Calculated properties

1. ZrTiSe4 [P-4m2]: PBE unit cell volume 137.8 Å³, number of formula units Z 1
2. BiSb3Te6 [Pm]: r2SCAN+rVV10 unit cell volume (Z = 1) 334.6 Å³
3. Sc2AuAl [P4/mmm]: r2SCAN+SOC unit cell volume (Z = 1) 77.87 Å³
4. aluminum oxide [R-3]: LDA unit cell volume (hexagonal axes, Z = 6) 263.5 Å³, volume per atom 8.785 Å³
5. Zr4Ag [I4/mmm]: EAM (force field) unit cell volume 221.4 Å³, number of atoms in the cell 10
6. Mn2CoIn [P4mm]: PBEsol (remark: doubtful) unit cell volume 52.23 Å³, number of formula units Z 1, volume per atom 13.06 Å³
7. AgInSn [F-43m]: LDA unit cell volume 277.7 Å³, number of atoms in the cell 12
8. Ag2SiTe2Se [Cmc21]: r2SCAN+rVV10 unit cell volume 668.6 Å³, number of atoms in the cell 24
9. LiNb2O5 [P-1]: r2SCAN unit cell volume 175.2 Å³, number of atoms in the cell 16, volume per atom 10.95 Å³
10. KO3Br [R3m]: LDA unit cell volume (hexagonal axes, Z = 3) 227.5 Å³
11. Sc2Ru3Si [P63/mmc]: r2SCAN unit cell volume (Z = 2) 190.0 Å³
12. Rb2NaInBi2 [Ibam]: r2SCAN+rVV10 unit cell volume 908.2 Å³, number of formula units Z 4
13. Ba3Ni2O5 [Immm]: PBEsol unit cell volume (Z = 2) 309.5 Å³
14. tolbachite (CuCl2) [C2/m]: BLYP (remark: it relaxed far from the starting structure) unit cell volume 568.8 Å³, number of atoms in the cell 6
15. Sr2NiGa5Si [Amm2]: r2SCAN unit cell volume 721.4 Å³, number of atoms in the cell 36
16. ScAlN2 [Pmn21]: MACE-MPA-0+D3(BJ) (machine-learned potential) unit cell volume 93.39 Å³, number of formula units Z 2
17. KScRu2O6 [P4/mmm]: r2SCAN unit cell volume 115.1 Å³, number of atoms in the cell 10, volume per atom 11.51 Å³
18. KNaBe2F6 [P-1]: r2SCAN+rVV10 unit cell volume 275.6 Å³, number of formula units Z 2
19. barium hexaboride [Pm-3m]: r2SCAN unit cell volume (7 atoms) 77.75 Å³
20. W2SiS6 [P-3m1]: optB86b-vdW unit cell volume (Z = 1) 162.5 Å³
21. BaV2O6·H2O [P212121]: r2SCAN, at 300 K with vibrations unit cell volume 660.0 Å³, number of atoms in the cell 48, volume per atom 13.75 Å³
22. rock-salt indium nitride [Fm-3m]: MACE-MPA-0 (machine-learned potential) unit cell volume 103.5 Å³, number of atoms in the cell 8, volume per atom 12.93 Å³
23. Hf5Mo [Cmmm]: PET-MAD-S 1.6 (machine-learned potential) unit cell volume (12 atoms) 253.3 Å³
24. CuPt-ordered In0.5Al0.5P: PBE unit cell volume (hexagonal axes) 282.0 Å³, number of atoms in the cell 12, volume per atom 23.50 Å³
25. NaCrSe2 [R-3m]: LDA unit cell volume (hexagonal axes) 232.3 Å³, number of formula units Z 3
26. HfZrSe2Te2 [P2/m]: PBE+D3(BJ) unit cell volume 158.9 Å³, number of formula units Z 1
27. Ta2NbN3 [R32]: MACE-MPA-0 (machine-learned potential) unit cell volume (hexagonal axes, 18 atoms) 196.4 Å³, volume per atom 10.91 Å³
28. Ti5Ru6 [Immm]: r2SCAN unit cell volume (22 atoms) 331.8 Å³
29. FeRuSi2 [P4/mmm]: r2SCAN unit cell volume 45.44 Å³, number of atoms in the cell 4
30. BaPd2Sb2 [I4/mmm]: PBE unit cell volume 254.6 Å³, number of formula units Z 2, volume per atom 25.46 Å³
31. 1T-vanadium diselenide: rVV10 unit cell volume 62.41 Å³, number of atoms in the cell 3
32. LaAu2InO4 [Cmcm]: r2SCAN unit cell volume 1074 Å³, number of formula units Z 8